Simulation summary

Cs6PtI (space group Fm-3m)
functional: DFT-r2SCAN
net moment per formula unit: 0.00 μB

Ca5Fe2Sb6 (space group Pbam)
functional: DFT-PBE
remark: another spin order may be lower
magnetic moment per formula unit: 6.58 μB